Calculations on Nb2PdTa (#65) with r2SCAN yield an elastic modulus c11 of 240 GPa, an elastic modulus c12 of 165 GPa, an elastic modulus c13 of 170 GPa, an elastic modulus c22 of 285 GPa, an elastic modulus c23 of 125 GPa and an elastic modulus c33 of 299 GPa.